r2SCAN+D3(BJ) predicts that rock-salt NaBr has a CBM effective mass of 0.33 m_0.
PBEsol+D3 predicts that chalcopyrite-type LiPN2 has a CBM effective mass of 0.44 m_0.
LDA+SOC predicts that LiAgS (space group P4/nmm) has a CBM effective mass of 0.16 m_0.
r²SCAN predicts that Bi2Al4O9 (space group Pbam) has a CBM effective mass of 0.60 m_0.